CaThP2 (space group R-3m); r2SCAN+rVV10 shifted to the HSE06 gap; refractive index at 589 nm (across c): 3.58; refractive index at 589 nm (along c): 3.21
triclinic C26H36N2O6P2 (space group P-1, no. 2); r2SCAN+rVV10 shifted to the HSE06 gap; refractive index at 589 nm (at 21° from a): 1.57; refractive index at 589 nm (at 52° from b): 1.72; refractive index at 589 nm (at 11° from c): 1.72